Formula  Symmetry  System  Theory  Remark  net magnetization [μ_B/atom]
Cu2GeSe3  I-4m2  -  r²SCAN  -  0.00
O8 Ti1 V3  P2/m  -2.25% biaxial strain in the (001) plane  SCAN  -  0.25
B23 Bi8 Ga1 S48  P1  -  r²SCAN  -  0.00
Ca1 Gd1 Pd6  Pmma  -  r²SCAN  the magnetic order is undecided  0.89